Calculated properties

Formula; Space group; Method; Result
SrMnAl6; P4/mmm, #123; SCAN+rVV10; "unit cell volume 158.4 Å³; number of atoms in the cell 8"
CsBr2; I4/mmm, #139; PBEsol; unit cell volume (12 atoms) 515.7 Å³
BaSc8SnSb2Te7; P2/m, #10; r²SCAN; "unit-cell volume 556.7 Å³; number of atoms in the cell 19"
Ca23HgSn4O32; Cmmm, #65; r2SCANh; volume of the unit cell (120 atoms) 1720 Å³
W3MoS8; P-6m2, #187; rVV10; volume of the unit cell (12 atoms) 223.0 Å³
AlIn2Ga5As7Sb; Pm, #6; MACE-MPA-0+D3(BJ) (machine-learned potential); "cell volume 398.4 Å³; number of formula units Z 1; volume per atom 24.90 Å³"
FeIr5; C2/m, #12; r²SCAN; cell volume (12 atoms) 167.0 Å³
U2Ni12P7; P-6, #174; r²SCAN; "conventional cell volume 258.9 Å³; number of atoms in the cell 21"
NbIn; P4/nmm, #129; r2SCAN+rVV10; cell volume (4 atoms) 80.00 Å³
BaMnSbSe4; P21/c; r²SCAN; volume of the conventional unit cell (Z = 4) 832.7 Å³
C2H8N2; P21/c; r2SCAN+D4; "conventional cell volume 164.6 Å³; number of atoms in the cell 24"
TaMn2 Laves phase; -; PBE+D3; "cell volume 154.6 Å³; number of formula units Z 4"
Tl2SiF6; P63mc; r2SCAN+rVV10; unit cell volume (Z = 2) 276.5 Å³
Cd4MgSe4Te; Imm2, #44; mBEEF; "volume of the conventional unit cell 599.4 Å³; number of atoms in the cell 20"
Ta3W2Mo; P4/mmm, #123; r²SCAN; unit-cell volume (6 atoms) 100.8 Å³
B2CSe; I-42d, #122; PBEsol; "cell volume 155.7 Å³; number of atoms in the cell 16"